DFT results

crystal & symmetry & functional & result \\
\hline
Pt2SbTe3 & P-3m1 & r2SCAN+rVV10 & Im ε_inter at ħω = 3 eV 13; Im ε_inter at ħω = 5 eV 6.1 \\
SrAlSn3 & I4mm & r²SCAN & Im ε_inter at ħω = 0.5 eV 36; Im ε_inter at ħω = 0.75 eV 15; Im ε_inter at ħω = 1 eV 8.5; Im ε_inter at ħω = 1.25 eV 9.9; Im ε_inter at ħω = 1.5 eV 14; Im ε_inter at ħω = 2 eV 24 \\
Ca2Au2In & P4/mbm & r²SCAN & Im ε_inter at ħω = 3 eV 5.3; Im ε_inter at ħω = 5 eV 4.4 \\
B2 CaCd & Pm-3m & r²SCAN & Im ε_inter at ħω = 3 eV 5.5; Im ε_inter at ħω = 5 eV 2.5 \\